Zinc-site copper (Cu(Zn)) in MgZnSi2As4 [I-4, #82] was studied in the study of a defect in HSE06 (with r2SCAN's lattice and size correction), where its defect's acceptor level by HSE06, above the valence-band top equals 0.40 eV and its defect's deepest level by HSE06, from the nearer band edge equals 0.40 eV.